Computed values

HSEsol run on EuCa6 in R-3, rhombohedral finished: unit-cell volume (hexagonal axes) = 915.2 Å³, number of atoms in the cell = 21
r2SCAN+rVV10 run on CoTi2Te5 in C2/m, monoclinic finished: volume of the unit cell (Z = 8) = 1644 Å³
PET-OMAD-S (machine-learned potential) run on IrHg2 in P4/mmm, tetragonal finished: unit cell volume = 62.60 Å³, number of formula units Z = 1
EAM (force field) run on CuAl2-type Ta2Ni finished: volume of the unit cell = 185.2 Å³, number of formula units Z = 4
r2SCAN run on Ca3GaAs3 in Pnma, orthorhombic finished: unit cell volume = 687.4 Å³, number of formula units Z = 4, volume per atom = 24.55 Å³
MACE-MPA-0 (machine-learned potential) run on Mo2Ge3 in C2/m, monoclinic finished: unit cell volume = 341.3 Å³, number of formula units Z = 4
r2SCAN+D3(BJ)-ATM run on Cs2MoOF5 in I4mm, tetragonal finished: unit-cell volume = 372.5 Å³, number of formula units Z = 2
PET-MAD-S 1.6+D3(BJ) (machine-learned potential) run on chrysene (C18H12) finished: volume of the conventional unit cell = 1124 Å³, number of atoms in the cell = 120, volume per atom = 9.365 Å³
SevenNet-0 (machine-learned potential) run on AlPO4 in P2_1, monoclinic finished: unit cell volume (Z = 2) = 195.3 Å³
PET-OMat-S (machine-learned potential) run on Ga2PSb in Cm finished: unit-cell volume = 165.2 Å³, number of formula units Z = 2
PET-OMat-S (machine-learned potential) run on AlTe in I4/mcm, tetragonal finished: unit cell volume (Z = 8) = 456.9 Å³
r2SCAN run on Zn4SSe2Te in P-4m2 finished: unit cell volume = 186.1 Å³, number of formula units Z = 1
r2SCAN run on SrAg2Se2 in I4/mmm finished: unit cell volume (10 atoms) = 236.0 Å³
r2SCAN run on Ta12Sn3Sb in Pmmm, orthorhombic finished: volume of the unit cell (16 atoms) = 295.7 Å³
HSE06 run on LaNi2Si in Pmmn, orthorhombic finished: cell volume V (Z = 2) = 138.8 Å³
r2SCAN+D3 run on NaAgBi2S4 in Cmc2_1, orthorhombic finished: cell volume = 779.8 Å³, number of formula units Z = 4